{"compound": "tetragonal CuAlS2", "space_group": "P-4m2", "method": "r2SCAN", "total spin moment per formula unit [μB]": 0.00}
{"compound": "monoclinic Sb4O5I2", "space_group": "P21/c", "method": "r2SCAN+rVV10", "magnetic moment [μB/formula unit]": 0.00}
{"compound": "cubic La3BiS3", "space_group": "P213", "method": "r2SCAN+rVV10", "net magnetic moment [μB per formula unit]": 0.00}
{"compound": "monoclinic CsSrPO4", "space_group": "P21/m", "method": "r2SCAN", "total spin moment [μB per formula unit]": 0.00}